Within r2SCAN, MgIn (P4/mmm) is found to have a unit-cell volume (2 atoms) of 45.22 Å³.
Ti2GaC MAX phase (P63/mmc) was studied in PW91, where its unit-cell volume (Z = 2) equals 110.2 Å³ and its volume per atom equals 13.77 Å³.
SrCaAlNbO6 (F-43m) was studied in r2SCAN, where its unit-cell volume equals 461.7 Å³, its number of atoms in the cell equals 40 and its volume per atom equals 11.54 Å³.
cubic CaTiO3 (Pm-3m) was studied in MACE-MPA-0 (a learned potential that was trained on PBE), at its own relaxed structure and not DFT's, where its unit-cell volume (Z = 1) equals 58.80 Å³.
Within r2SCAN, Mg3AgBi (P21/m) is found to have a unit-cell volume of 234.7 Å³ and a number of atoms in the cell of 10.
Within rVV10, Pb2SO (Pmc21) is found to have a unit-cell volume (8 atoms) of 200.9 Å³.
Within r2SCAN, As1 Ga1 Ge2 Si2 (P3m1) is found to have a unit-cell volume (Z = 1) of 130.7 Å³.
Li2VI3F (Immm) was studied in HSEsol, where its unit-cell volume equals 359.3 Å³, its number of atoms in the cell equals 14 and its volume per atom equals 25.66 Å³.
Cl1 Fe1 P1 (Pmn21) was studied in PBE, where its unit-cell volume (6 atoms) equals 92.95 Å³.
C15 LuRh2 (Fd-3m) was studied in PET-MAD (a learned potential that was trained on r2SCAN), at its own relaxed structure and not DFT's, where its unit-cell volume equals 409.0 Å³ and its number of formula units Z equals 8.
Within MACE-MPA-0 (machine-learned potential), Al3 Rh1 (P-6m2) is found to have a unit-cell volume of 60.02 Å³ and a number of formula units Z of 1.
BaGe (barium monogermanide) (Cmcm) was studied in PBE, where its unit-cell volume equals 271.0 Å³ and its number of atoms in the cell equals 8.